Simulation summary

With r2SCAN+rVV10, we obtain for the ScRh$_{3}$(100)/TiN(100) interface an ideal work of separation of 2.88 J/m2, a d$_{min}$ (film–substrate) of 2.23 Å and a CPD of 2.20 eV.
With HSE06, we obtain for Nb$_{2}$FeNiSn$_{2}$ (space group I$\bar{4}$2d) a calculated minimum direct energy gap of 1.211 eV.
Calculations on the (411) surface of Nb5AlSn2 (space group I4/mcm) with r²SCAN yield a vacuum work function of 4.2 eV.
Calculations on Co$_\text{Al}$ (site 3 of 3) in h-TiAl$_{2}$ (substitution level 1/24) with r²SCAN yield a substitution energy of 0.8 eV.